compound & space group & case & functional & remark & result \\
\hline
Ca$_5$Zn$_4$ & No. 14 & - & DFT (r2SCAN) & - & energy above the convex hull 26 meV atom⁻¹; atomisation energy per atom 2.01 eV/atom; density of states at the Fermi level 0.85 per eV per atom; bare Sommerfeld coefficient 18.09 mJ/(mol K²); mass density 3.05 g/cm³ \\
Ca$_2$IrPt$_3$Sn$_4$ & No. 115 & - & DFT (r2SCAN) & - & energy above the convex hull 59 meV atom⁻¹; atomisation energy per atom 4.86 eV/atom; density of states at the Fermi level 0.36 per eV per atom; bare Sommerfeld coefficient 8.5 mJ/(mol K²); mass density 10.17 g/cm³; formation enthalpy with spin-orbit coupling -0.697 eV/atom \\
amorphous Ge36P11Se53 & - & - & r2SCAN+rVV10 & a learned potential made the glass & vibrational entropy S$_{vib}$ at 300 K 4.61 k_B per atom; vibrational zero-point energy 30.3 meV atom⁻¹ \\
ScHf$_2$N$_3$ & No. 164 & element: Hf & a learned potential, harmonic, at constant volume, without any electrons' part, on a structure that the potential relaxed and DFT didn't & - & harmonic heat capacity at 298 K by a learned potential 115.2 J/(mol K) \\
Sc$_3$HfIr$_2$ & No. 26 & - & DFT (r2SCAN) & - & energy above the convex hull 51 meV atom⁻¹; atomisation energy per atom 6.26 eV/atom; density of states at the Fermi level 0.94 per eV per atom; bare Sommerfeld coefficient 13.26 mJ/(mol K²); mass density 9.75 g/cm³; formation enthalpy with spin-orbit coupling -0.812 eV/atom \\
ordered CaMg$_{1.5}$Cd$_{0.5}$ & No. 194 & - & DFT (r2SCAN) & - & energy above the convex hull 0.0 meV atom⁻¹; atomisation energy per atom 1.95 eV/atom; density of states at the Fermi level 0.53 per eV per atom; bare Sommerfeld coefficient 3.72 mJ/(mol K²); mass density 2.73 g/cm³ \\
WCr & Pm-3m & (110) surface, 4.2 Å film & PBEsol+DMFT & - & Sommerfeld coefficient 7.120 mJ/(mol K²) \\
crystalline Cu$_9$Al$_4$ & - & - & DFT (r2SCAN) & - & excess volume relative to the pure elements -3.79 %; formation energy relative to the pure elements -289 kJ/mol; energy relative to competing phases -25 kJ/mol \\
Pd7Ge & Fm-3m & - & DFT (r2SCAN) & - & energy above the convex hull 48 meV atom⁻¹; atomisation energy per atom 4.26 eV/atom; density of states at the Fermi level 1.21 per eV per atom; bare Sommerfeld coefficient 22.88 mJ/(mol K²); mass density 11.44 g/cm³ \\
Zr$_2$Co$_2$Li & No. 71 & uniaxially strained by -3% along [010] & PBEsol+DMFT & - & Sommerfeld coefficient 13.150 mJ/(mol K²) \\
Zr3TiCo8 & R3m & - & DFT (r2SCAN) & - & energy above the convex hull 49 meV atom⁻¹; atomisation energy per atom 5.18 eV/atom; density of states at the Fermi level 0.61 per eV per atom; bare Sommerfeld coefficient 17.2 mJ/(mol K²); mass density 8.06 g/cm³ \\
PdPt4Ag & P4/mmm & - & DFT (r2SCAN) & - & energy above the convex hull 43 meV atom⁻¹; atomisation energy per atom 4.95 eV/atom; density of states at the Fermi level 1.32 per eV per atom; bare Sommerfeld coefficient 18.60 mJ/(mol K²); mass density 17.75 g/cm³; formation enthalpy with spin-orbit coupling -0.006 eV/atom \\
CaGeTe$_2$ & No. 6 & - & r2SCAN+rVV10, harmonic, at constant volume & - & harmonic heat capacity C$_V$ at 298 K (r2SCAN) 96.8 J/(mol K) \\
W$_2$VS$_3$Se$_3$ & No. 8 & - & PBEsol+DMFT & - & Sommerfeld coefficient 13.302 mJ/(mol K²) \\
Pb-substituted Ag$_2$Ga (1 of 9 Ga sites) & - & - & DFT (r2SCAN) & - & excess volume relative to the pure elements -5.81 %; formation energy relative to the pure elements 0.0172 eV/atom; energy relative to competing phases 0.027 eV/atom \\
ScCoPdGa & No. 216 & - & DFT (r2SCAN) & - & energy above the convex hull 44 meV atom⁻¹; atomisation energy per atom 4.55 eV/atom; density of states at the Fermi level 0.30 per eV per atom; bare Sommerfeld coefficient 2.88 mJ/(mol K²); mass density 7.82 g/cm³ \\
La3ZrIn12 & P4/mmm & - & DFT (r2SCAN) & - & energy above the convex hull 17 meV atom⁻¹; atomisation energy per atom 3.41 eV/atom; density of states at the Fermi level 0.44 per eV per atom; bare Sommerfeld coefficient 16.6 mJ/(mol K²); mass density 7.57 g/cm³ \\
Pt3Pd & P63/mmc & - & PBEsol+DMFT & - & Sommerfeld coefficient 18.044 mJ/(mol K²) \\
Ca$_3$Pd & No. 62 & - & DFT (r2SCAN) & - & energy above the convex hull 0.0 meV atom⁻¹; atomisation energy per atom 3.01 eV/atom; density of states at the Fermi level 0.59 per eV per atom; bare Sommerfeld coefficient 5.56 mJ/(mol K²); mass density 2.99 g/cm³ \\
Sc$_6$FeBi$_2$ & No. 189 & - & DFT (r2SCAN) & - & energy above the convex hull 11 meV atom⁻¹; atomisation energy per atom 4.17 eV/atom; density of states at the Fermi level 0.66 per eV per atom; bare Sommerfeld coefficient 13.95 mJ/(mol K²); mass density 5.94 g/cm³; formation enthalpy with spin-orbit coupling -0.437 eV/atom \\
Rb$_2$Cd$_3$SnP$_4$ & No. 8 & - & r2SCAN+rVV10 & - & energy above the convex hull 1 meV atom⁻¹; atomisation energy per atom 2.69 eV/atom; density of states at the Fermi level 0.04 per eV per atom; bare Sommerfeld coefficient 0.9 mJ/(mol K²); mass density 4.65 g/cm³; formation enthalpy with spin-orbit coupling -0.359 eV/atom \\
ordered LaCoSn$_{0.5}$Si$_{0.5}$ & No. 99 & - & DFT (r2SCAN) & - & energy above the convex hull 133 meV atom⁻¹; atomisation energy per atom 4.72 eV/atom; density of states at the Fermi level 0.55 per eV per atom; bare Sommerfeld coefficient 3.90 mJ/(mol K²); mass density 6.68 g/cm³; formation enthalpy with spin-orbit coupling -0.519 eV/atom \\
Fe$_7$Ge$_4$ & No. 187 & - & DFT (r2SCAN) & - & energy above the convex hull 108 meV atom⁻¹; atomisation energy per atom 4.34 eV/atom; density of states at the Fermi level 0.46 per eV per atom; bare Sommerfeld coefficient 11.9 mJ/(mol K²); mass density 7.84 g/cm³ \\
MnCrAl & No. 129 & - & PBEsol+DMFT & - & Sommerfeld coefficient 7.440 mJ/(mol K²) \\
ErFeGa$_5$ & No. 123 & - & PBEsol+DMFT & - & Sommerfeld coefficient 9.198 mJ/(mol K²) \\
Sr$_2$Cu$_6$As$_3$ & No. 189 & - & DFT (r2SCAN) & - & energy above the convex hull 74 meV atom⁻¹; atomisation energy per atom 3.69 eV/atom; density of states at the Fermi level 0.24 per eV per atom; bare Sommerfeld coefficient 6.2 mJ/(mol K²); mass density 6.13 g/cm³ \\
VCr$_3$Rh$_4$ & No. 139 & - & DFT (r2SCAN) & - & energy above the convex hull 38 meV atom⁻¹; atomisation energy per atom 4.82 eV/atom; density of states at the Fermi level 0.84 per eV per atom; bare Sommerfeld coefficient 15.76 mJ/(mol K²); mass density 9.44 g/cm³ \\
TiFeCoSi & No. 119 & - & PBEsol+DMFT & - & Sommerfeld coefficient 22.944 mJ/(mol K²) \\
SrY$_2$O$_4$ & No. 63 & - & DFT (r2SCAN) & - & C$_V$,m at 50 K 23.1 J/(mol K); C$_V$,m at 100 K 65.1 J/(mol K); C$_V$,m at 200 K 121.8 J/(mol K); C$_V$,m at 298 K 146.3 J/(mol K); C$_V$,m at 600 K 166.6 J/(mol K); C$_V$,m at 1000 K 171.5 J/(mol K) \\
La6ZnIn5 & Cmmm & - & DFT (r2SCAN) & - & energy above the convex hull 23 meV atom⁻¹; atomisation energy per atom 3.67 eV/atom; density of states at the Fermi level 0.61 per eV per atom; bare Sommerfeld coefficient 17.4 mJ/(mol K²); mass density 6.70 g/cm³ \\
HfGeMoN$_4$ & No. 20 & - & a learned potential, harmonic, on a structure that the potential relaxed and DFT didn't & - & edge ratio ν$_{high}$/ν$_{low}$ of the lowest-lying vibrational band gap predicted by an ML potential (1 for a gapless spectrum) 1.07; E$_{ZP}$ (ML potential) 75.9 meV atom⁻¹; S$_{vib}$ (298 K, MLIP) 116.9 J/(mol K) \\
Au$_2$AsP$_2$ & No. 12 & - & DFT (r2SCAN) & - & energy above the convex hull 0.0 meV atom⁻¹; atomisation energy per atom 3.45 eV/atom; density of states at the Fermi level 0.01 per eV per atom; bare Sommerfeld coefficient 0.10 mJ/(mol K²); mass density 8.78 g/cm³; formation enthalpy with spin-orbit coupling -0.156 eV/atom \\